DFT results

CaH6O16S4 (P-1)
functional: r2SCAN+rVV10
S_vib(50 K): 68 J/(mol K)
S_vib(100 K): 159 J/(mol K)
S_vib(200 K): 310 J/(mol K)
S_vib(298 K): 437 J/(mol K)
S_vib(600 K): 740 J/(mol K)
S_vib(1000 K): 1021 J/(mol K)

Ag2LaSr (Amm2)
functional: r2SCAN
E above hull: 33 meV/atom
cohesive energy: 3.11 eV atom⁻¹
density of states at the Fermi level: 0.75 per eV per atom
band-structure Sommerfeld coefficient γ_band: 7.04 mJ/(mol K²)
mass density: 6.15 g/cm^3

AlNi2Pd (P4/mmm), at 2.5 GPa
functional: PBEsol+DMFT
electronic specific heat coefficient: 21.384 mJ/(mol K²)

InVZr2 (P4/mmm)
functional: PBEsol+DMFT
electronic specific heat coefficient: 21.236 mJ/(mol K²)